HSE06 predicts that RuGa2Al6 intermetallic (space group P31m) has a density of states within about 0.4 eV of the Fermi level of 0.210 states/eV per atom. r2SCAN gives La5RuSn2 intermetallic (space group Pbam) a volume of 31.9 Å³ per atom. r2SCAN predicts that Bi2ZnF8 (space group C2/m) has an electronic permittivity of 2.93, an ionic permittivity of 15.8, a refractive index of 1.71, a birefringence of 0.034, a reflectance below the gap of 0.069 and an electronic polarisability of 14.9 Å³ per formula unit. r2SCAN gives AgAlSnSe4 (silver aluminum tin selenide) (space group Imma) an electron density of states mass of 0.12 m_e, an effective density of conduction states at 300 K of 1e+18 per cm³, a distance to the next conduction band of 0.36 eV, a hole mass of 0.61 m_e, a hole density of states mass of 4.0 m_e and an effective density of valence states at 300 K of 2e+20 per cm³. r2SCAN predicts that NaSrZnF6 (sodium strontium zinc fluoride) (space group P312) has a volume of 14.7 Å³ per atom. r2SCAN+rVV10 gives MgAu(110) on a SnS2(0001) substrate (remark: this method failed a lab check: work of separation) a work of separation of 0.89 J/m². vdW-DF-cx gives SrCa3Mg intermetallic (space group Pm-3m) a density of states within about 0.4 eV of the Fermi level of 1.118 states/eV per atom. HSE06 with spin–orbit coupling gives hole carriers in ordered BeSiAs1.5P0.5 (space group C2) a highest power factor over relaxation time (with a coefficient of at least 100 microvolt per K, 300 K) of 8.8 ×10¹⁰ W/(m K² s) and a highest power factor over relaxation time (with a coefficient of at least 100 microvolt per K, 600 K) of 35 ×10¹⁰ W/(m K² s).